orthorhombic ZrGe₂ [#63] was studied in Meep, on r2SCAN, where its contrast for dense lines and spaces on the mask equals 91.2 % and its mask's best-focus shift between two pitches equals 11.1 nm.

orthorhombic Fe₄Zn [#69] was studied in Meep, on r2SCAN, where its contrast for dense lines and spaces on the mask equals 95.6 % and its mask's best-focus shift between two pitches equals 8.9 nm.